Calculated properties

F6Li2Tc (P-3m1, no. 164) by WC -> conventional cell volume (9 atoms) 152.8 Å³, volume per atom 16.98 Å³
MoRh (Amm2, no. 38) by MACE-MPA-0 (machine-learned potential) -> conventional cell volume 178.9 Å³, number of atoms in the cell 12